Calculations on TlMg7Zn6Te7Se7 (space group R3) with DFT-r2SCAN yield a largest local moment of 0.16 μB and a magnetization of 0.00 T.
Calculations on a Ga-on-In substitution (site 2 of 4) in ordered InAs₀.₅Sb₀.₅ (space group P1) (1 out of 16) with DFT-r2SCAN yield a calculated electronic gap between occupied and empty levels of 0.000 eV.
Calculations on PtCo₃Ni (space group R3m) (under uniaxial strain of -0.75% in the [010] direction) with PET-OMat-S (machine-learned potential) yield an E(ε) − E(0) of 0.613 meV atom⁻¹ and a uniaxial stress σ (positive in tension) of -2.243 GPa.
With HSE06 + SOC, we obtain for free holes in Ba₆Nb₂O₁₁ (space group P1) (remark: The holes are so heavy that they may hop rather than move in bands, which the calculation assumes) an absolute Seebeck coefficient S(T = 300 K) at doping level N = 1e+18 cm⁻³ of 747 uV/K, an absolute Seebeck coefficient S(T = 300 K) at doping level N = 1e+19 cm⁻³ of 548 uV/K, an absolute Seebeck coefficient S(T = 300 K) at doping level N = 1e+20 cm⁻³ of 349 uV/K and an absolute Seebeck coefficient S(T = 300 K) at doping level N = 1e+21 cm⁻³ of 143 uV/K.